Calculated properties

## CuSi6P3 [Imm2]
r²SCAN results
net magnetic moment μ: 0.00 μB/atom

## Be$_2$As$_2$O$_7$ [Imm2, #44]
r2SCAN+rVV10 results
net magnetic moment μ: 0.00 μB/atom

## ThTi2O6 [C2/m]
r2SCAN+rVV10 results
net magnetic moment μ: 0.00 μB/atom

## Bi$_2$O$_2$Te [I4/mmm, #139]
r2SCAN+rVV10 results
net magnetic moment μ: 0.00 μB/atom

## TiMo [Cmmm, #65]
r²SCAN results
net magnetic moment μ: 0.00 μB/atom

## TaReN [P4/nmm]
r²SCAN results
net magnetic moment μ: 0.00 μB/atom

## CeN [Fm-3m, #225]
r2SCAN+rVV10 results
net magnetic moment μ: 0.33 μB/atom

## Ca$_2$TiSiO$_6$ [P2$_1$/c, #14]
r²SCAN results
net magnetic moment μ: 0.00 μB/atom

## SiNF [Pca2$_1$, #29]
r2SCAN+D4 results
net magnetic moment μ: 0.00 μB/atom

## Ni3CdZn2 [P4/mmm]
r²SCAN results
net magnetic moment μ: 0.00 μB/atom

## Rb$_6$Po$_2$S [I4/mmm, #139]
r2SCAN+rVV10 results
net magnetic moment μ: 0.00 μB/atom

## ε-ZrH$_2$ [I4/mmm, #139]
r²SCAN results
net magnetic moment μ: 0.00 μB/atom

## PbF$_2$ [P-62m, #189]
GGA-PBE results
net magnetic moment μ: 0.00 μB/atom

## Na$_5$Ba$_2$Sb$_3$ [I4/mmm, #139]
r²SCAN results
net magnetic moment μ: 0.00 μB/atom

## KMoO$_3$F [P-6m2, #187]
HSE results
net magnetic moment μ: 0.00 μB/atom

## Tl$_4$CuI$_5$ [I4/m, #87]
GGA-PBEsol results
net magnetic moment μ: 0.00 μB/atom